Computed values

* tetragonal Al8Fe4La (I4/mmm, no. 139), AFM, alternating (110) planes: PBEsol volume 15 Å³/atom
* orthorhombic AlFe (Imma, no. 74), biaxially strained by +1% in the (001) plane: PBEsol+DMFT largest lasting moment of a d shell in the paramagnet 1.264 μB, largest instantaneous moment of a d shell 2.043 μB, mass enhancement of the quasiparticles 3.386
* monoclinic ordered CaHf0.5Zr0.5O3 (P21/c, no. 14), electrons: HSE06 + spin-orbit coupling Seebeck coefficient at 300 K (doping 1e+18 per cm³) -482 μV/K, Seebeck coefficient at 300 K (doping 1e+19 per cm³) -288 μV/K, Seebeck coefficient at 300 K (doping 1e+20 per cm³) -130 μV/K, Seebeck coefficient at 300 K (doping 1e+21 per cm³) -72 μV/K
* tetragonal GaHfZr2 (P4/mmm, no. 123): r²SCAN states at Fermi level with spin-orbit coupling 0.72 per eV per atom